Calculated properties

Sn2AgPdSr (I-4m2) was studied in r2SCAN, where its mean Bader effective charge QB of Sr equals 1.43 e, its mean Bader effective charge QB of Pd equals -0.76 e, its mean Bader effective charge QB of Ag equals -0.45 e and its mean Bader effective charge QB of Sn equals -0.11 e.

Sn2PdLaCa (C2/m) was studied in r2SCAN, where its mean Bader effective charge QB of Ca equals 1.38 e, its mean Bader effective charge QB of La equals 1.46 e, its mean Bader effective charge QB of Pd equals -1.07 e and its mean Bader effective charge QB of Sn equals -0.88 e.

AuBa6As2N (P21/c) was studied in r²SCAN+rVV10, where its mean Bader effective charge QB of Ba equals 1.17 e, its mean Bader effective charge QB of Au equals -1.42 e, its mean Bader effective charge QB of As equals -1.87 e and its mean Bader effective charge QB of N equals -1.84 e.

Within r²SCAN+rVV10, AgErTe2 (P-421m) is found to have a mean Bader effective charge QB of Ag of 0.12 e, a mean Bader effective charge QB of Er of 1.79 e and a mean Bader effective charge QB of Te of -0.95 e.

IrCoZr2Sb2 (Pm) was studied in r2SCAN, where its mean Bader effective charge QB of Zr equals 1.62 e, its mean Bader effective charge QB of Co equals -0.91 e, its mean Bader effective charge QB of Ir equals -1.68 e and its mean Bader effective charge QB of Sb equals -0.32 e.

Within r2SCAN, Ca8N4S (F-43m) is found to have a mean Bader effective charge QB of Ca of 1.36 e, a mean Bader effective charge QB of N of -2.09 e and a mean Bader effective charge QB of S of -1.62 e.

Cu3ZnSi (R-3m) was studied in r2SCAN, where its mean Bader effective charge QB of Cu equals -0.16 e, its mean Bader effective charge QB of Zn equals 0.27 e and its mean Bader effective charge QB of Si equals 0.21 e.

VNi2Rh6 (C2/m) was studied in r2SCAN, where its mean Bader effective charge QB of V equals 1.27 e, its mean Bader effective charge QB of Ni equals 0.08 e and its mean Bader effective charge QB of Rh equals -0.24 e.

LaCo13 (Fm-3c) was studied in r2SCAN, where its mean Bader effective charge QB of La equals 1.58 e and its mean Bader effective charge QB of Co equals -0.12 e.

Within r2SCAN, Zr2Zn2InAl (P-6m2) is found to have a mean Bader effective charge QB of Zr of 1.18 e, a mean Bader effective charge QB of Zn of -0.89 e, a mean Bader effective charge QB of In of -0.68 e and a mean Bader effective charge QB of Al of 0.10 e.

Within r2SCAN, KAc2IO8 (P2/m) is found to have a mean Bader effective charge QB of K of 0.87 e, a mean Bader effective charge QB of Ac of 2.34 e, a mean Bader effective charge QB of I of 3.59 e and a mean Bader effective charge QB of O of -1.14 e.

AgCo3La3 (P63/m) was studied in r2SCAN, where its mean Bader effective charge QB of La equals 1.08 e, its mean Bader effective charge QB of Co equals -0.66 e and its mean Bader effective charge QB of Ag equals -1.26 e.

Ti5Mn (P4/mmm) was studied in r2SCAN, where its mean Bader effective charge QB of Ti equals 0.32 e and its mean Bader effective charge QB of Mn equals -1.58 e.

Within r2SCAN, NiSc3 (Immm) is found to have a mean Bader effective charge QB of Ni of -2.47 e.

Within r2SCAN, ScRu2Al (P4/mmm) is found to have a mean Bader effective charge QB of Sc of 1.49 e, a mean Bader effective charge QB of Ru of -1.58 e and a mean Bader effective charge QB of Al of 1.66 e.

Within r2SCAN, Al2Au3Mn (Cmmm) is found to have a mean Bader effective charge QB of Mn of 0.94 e, a mean Bader effective charge QB of Au of -1.52 e and a mean Bader effective charge QB of Al of 1.81 e.